First-principles data

Formula, Space group, Case, Method, Remark, Result
Au2AgZn, P4/mmm, -, LDA, -, V/N 16 Å3/atom
Fe3Rh12Al, #123, -, r2SCAN, -, Fe 3d partial density of states at the Fermi level per eV per Fe atom 0.53; Rh 4d partial density of states at the Fermi level per eV per Rh atom 0.87; Al 3p partial density of states at the Fermi level per eV per Al atom 0.15
Ca4GeI4, #12, -, r2SCAN+rVV10, -, average electron effective mass 0.49 m0
C6H7ClN2O2, #2, -, r2SCAN+rVV10, -, average electron effective mass 3.90 m0
"tetragonal BaTiO3(100) covered by monoclinic Pt3Si(11-1), fit 2", -, -, r2SCAN+rVV10, this method failed a lab check: work of separation, ideal work of separation (W_sep) 1.44 J/m^2
AgBiSn2S4, #10, -, r2SCAN, -, reflectance (λ = 450 nm) 48 %; reflectance (λ = 550 nm) 54 %; reflectance (λ = 633 nm) 52 %; reflectance (λ = 650 nm) 52 %
BaMg4AuZn2, #166, -, r2SCAN, -, average atomic basin volume of barium from Bader analysis 33.6 Å3; average atomic basin volume of magnesium from Bader analysis 10.7 Å3; average atomic basin volume of gold from Bader analysis 41.6 Å3; average atomic basin volume of zinc from Bader analysis 37.7 Å3
Mo4W5, #164, shear strain of +4.5% between the [1-100] and [0001] directions, PBEsol, -, wavenumber of the lowest-lying optical phonon at the Brillouin zone centre (negative if imaginary) 114.4 cm-1
SrErIr4, #216, -, PET-OMat-S (machine-learned potential), -, ΔH_f -0.5 eV atom⁻¹
La3Ge3Cl2, #12, -, r2SCAN+SOC, "The undoped crystal's own electrons and holes change the coefficient by 10 μV/K or more up to 10²¹ per cm³ at 300 K, up to 10²¹ at 600 K and up to 10²¹ at 900 K, and the second set's often at heavier doping and lower temperature too. Those values, of which some even have their sign reversed, hang on the overlap, and on giving electrons and holes the same relaxation time. r2SCAN can close a real gap. HSE06 gives these bands no gap", "conductivity-to-relaxation-time ratio (undoped, most conductive direction, 300 K) 160 ×10¹⁸ per Ω m s; conductivity-to-relaxation-time ratio (undoped, most conductive direction, 600 K) 160 ×10¹⁸ per Ω m s; conductivity-to-relaxation-time ratio (undoped, most conductive direction, 900 K) 160 ×10¹⁸ per Ω m s; undoped electrical conductivity over relaxation time along the second principal axis at room temperature 37 ×10¹⁸ per Ω m s; undoped electrical conductivity over relaxation time along the second principal axis at 600 K 37 ×10¹⁸ per Ω m s; undoped electrical conductivity over relaxation time along the second principal axis at 900 K 37 ×10¹⁸ per Ω m s"
Mn3NiRh4, Pmmm, -, r2SCAN, -, net spin moment 0.5 μ_B/atom
Sc2InAlC, #123, -, r2SCAN, -, n(Sc 3d) per atom summed over filled states 1.8; occupied Sc 3d band centre relative to E_F -2.32 eV; n(In 5s) per atom summed over filled states 1.2; occupied In 5s band centre relative to E_F -5.98 eV; n(In 5p) per atom summed over filled states 2.6; occupied In 5p band centre relative to E_F -2.11 eV